{"formula": "trigonal Li2RaZnAs2", "sg": "P3m1, No. 156", "xc": "r2SCAN", "conventional cell volume [Å³]": 132.2, "number of formula units Z": 1}
{"formula": "Ge4Te9", "sg": "Pca21", "xc": "r2SCAN+rVV10", "unit-cell volume (Z = 4) [Å³]": 1862}
{"formula": "orthorhombic TiPt2", "sg": "Cmcm, No. 63", "xc": "r2SCAN", "unit-cell volume (12 atoms) [Å³]": 185.2}
{"formula": "Ni3Ag3Sn2", "sg": "Amm2", "xc": "MACE-MPA-0 (machine-learned potential)", "volume of the unit cell [Å³]": 258.7, "number of formula units Z": 2, "volume per atom [Å³]": 16.17}
{"formula": "orthorhombic LiGdF4", "sg": "Cmcm, No. 63", "xc": "PBE+U", "unit-cell volume [Å³]": 633.1, "number of atoms in the cell": 48, "volume per atom [Å³]": 13.19}
{"formula": "Zr3AlN", "sg": "Cmcm", "xc": "r2SCAN", "volume of the unit cell (Z = 4) [Å³]": 350.0}
{"formula": "AuBiIn", "sg": "F-43m", "xc": "PET-OMAD-S (machine-learned potential)", "volume of the unit cell (12 atoms) [Å³]": 311.4, "volume per atom [Å³]": 25.95}
{"formula": "Ba2PtCuSb2", "sg": "P-6m2", "xc": "r2SCAN", "unit cell volume (6 atoms) [Å³]": 177.9, "volume per atom [Å³]": 29.65}
{"formula": "MnGeO3", "sg": "Pbca", "xc": "vdW-DF2", "unit-cell volume (Z = 16) [Å³]": 1058, "volume per atom [Å³]": 13.23}
{"formula": "rhombohedral Sn4SSe2Te", "sg": "R3m, No. 160", "xc": "PET-MAD-S 1.6 (machine-learned potential)", "volume of the unit cell (hexagonal axes) [Å³]": 682.3, "number of atoms in the cell": 24}
{"formula": "orthorhombic Pb3Ge2Sn", "sg": "Imm2, No. 44", "xc": "LDA", "unit cell volume [Å³]": 373.6, "number of atoms in the cell": 12}
{"formula": "orthorhombic Y2Ga6As7N", "sg": "Amm2, No. 38", "xc": "PET-MAD-S 1.6 (machine-learned potential)", "cell volume V (Z = 2) [Å³]": 699.4}
{"formula": "orthorhombic ZnGeN2", "sg": "Pna21", "xc": "r2SCAN", "cell volume V (Z = 4) [Å³]": 182.4}
{"formula": "rocksalt LaAs", "sg": "Fm-3m, No. 225", "xc": "RPBE", "unit cell volume (Z = 4) [Å³]": 244.0}
{"formula": "tetragonal GaAl4N5", "sg": "I4/m, No. 87", "xc": "PBEsol", "volume of the unit cell (20 atoms) [Å³]": 170.3}
{"formula": "tetragonal CuAgBr2", "sg": "P-4m2, No. 115", "xc": "LDA", "conventional cell volume (Z = 1) [Å³]": 95.74}
{"formula": "monoclinic RbCo2Cl6", "sg": "C2/c, No. 15", "xc": "r2SCAN+U+rVV10", "volume of the unit cell [Å³]": 1010, "number of atoms in the cell": 36}
{"formula": "γ-Ti3O5", "xc": "r2SCAN", "unit cell volume (32 atoms) [Å³]": 341.8, "volume per atom [Å³]": 10.68}
{"formula": "trigonal SnSeS", "sg": "P3m1, No. 156", "xc": "r2SCAN", "volume of the unit cell [Å³]": 78.21, "number of atoms in the cell": 3}
{"formula": "triclinic Cs3RbLi4Si2O8", "sg": "P1, No. 1", "xc": "r2SCAN", "volume of the unit cell (18 atoms) [Å³]": 276.9, "volume per atom [Å³]": 15.38}
{"formula": "monoclinic Mg8Si3GeO16", "sg": "Pm, No. 6", "xc": "PBEsol", "unit cell volume [Å³]": 294.2, "number of formula units Z": 1}
{"formula": "beta-Zr", "sg": "Im-3m", "xc": "PBE", "unit cell volume [Å³]": 45.64, "number of atoms in the cell": 2}
{"formula": "monoclinic Ra2BaIrO6", "sg": "C2/m, No. 12", "xc": "r2SCAN", "conventional cell volume (Z = 2) [Å³]": 347.4, "volume per atom [Å³]": 17.37}
{"formula": "A15 Mo3Si", "xc": "PBEsol", "conventional cell volume (8 atoms) [Å³]": 115.0, "volume per atom [Å³]": 14.37}